DFT results

r²SCAN run on monoclinic La3Si2O [C2/c], (110) surface plane finished: H2 adsorption energy ΔE_ads in the molecular state from r2SCAN = -0.14 eV